First-principles data

SrPtSb-type PtBaAs was studied in HSE12, where its conventional cell volume equals 77.73 Å³, its number of formula units Z equals 1 and its volume per atom equals 25.91 Å³.
Within PET-OMAD-S (machine-learned potential), MgAgCu2 (space group I-4m2) is found to have a unit cell volume (8 atoms) of 113.5 Å³.
Within PBE+D3(BJ), Au₅HI₄ (space group I4/mmm) is found to have a conventional cell volume of 610.1 Å³, a number of atoms in the cell of 20 and a volume per atom of 30.50 Å³.
MgCdZn2S4 (space group I-4) was studied in mBEEF, where its conventional cell volume equals 352.5 Å³, its number of formula units Z equals 2 and its volume per atom equals 22.03 Å³.
MoZrTi₂N₄ (space group P6̄m2) was studied in PBEsol, where its conventional cell volume equals 81.77 Å³ and its number of formula units Z equals 1.
Rh₃YO₆ (space group C2/m) was studied in r2SCAN, where its cell volume (20 atoms) equals 248.0 Å³.
SnMg₄CaSb₂ (space group R3̄m) was studied in vdW-DF-cx, where its cell volume (hexagonal axes) equals 651.6 Å³, its number of formula units Z equals 3 and its volume per atom equals 27.15 Å³.
Within HSE06, Ba4YSbO8 (space group Cmmm) is found to have a cell volume of 474.8 Å³ and a number of formula units Z of 2.
ordered ZnSe₀.₅Te₀.₅ (space group R3m) was studied in Stillinger-Weber (force field), where its unit cell volume (hexagonal axes) equals 307.6 Å³ and its number of atoms in the cell equals 12.
V₂K₂O₅ (space group Fdd2) was studied in r2SCAN, where its unit cell volume equals 1262 Å³ and its number of formula units Z equals 8.
Rh₂MoTaTi₂ (space group P4mm) was studied in HSE06, where its unit-cell volume (6 atoms) equals 93.96 Å³.
Rb4ZrSe4 (space group P-43m) was studied in PBEsol, where its unit cell volume (9 atoms) equals 331.9 Å³.
Cs₆SiS₄ (space group P6₃mc) was studied in PBEsol, where its cell volume equals 847.0 Å³, its number of formula units Z equals 2 and its volume per atom equals 38.50 Å³.
ZnGeCrO₄ (space group Pnma) was studied in PBE+U, where its unit cell volume (Z = 4) equals 340.2 Å³.
Al₃BAs₄ (space group R3m) was studied in CHGNet 0.3.0 (machine-learned potential), where its unit cell volume (hexagonal axes) equals 496.6 Å³ and its number of formula units Z equals 3.
Al₃AsSb₂ (space group Imm2) was studied in LDA, where its unit-cell volume (12 atoms) equals 318.4 Å³.